{"formula": "orthorhombic HfNbN", "sg": "Pmn2_1", "xc": "MACE-MPA-0 (machine-learned potential)", "cell volume V [Å³]": 87.20, "number of formula units Z": 2, "volume per atom [Å³]": 14.53}
{"formula": "orthorhombic LaIr2Si", "sg": "Cmcm", "xc": "r²SCAN", "cell volume V (Z = 4) [Å³]": 303.8}
{"formula": "trigonal GeBi4Te7", "sg": "P-3m1", "xc": "DFT-LDA", "conventional cell volume (Z = 1) [Å³]": 378.4}
{"formula": "InSbS", "sg": "P21/m", "xc": "PET-OMat-S (machine-learned potential)", "conventional cell volume (6 atoms) [Å³]": 177.0}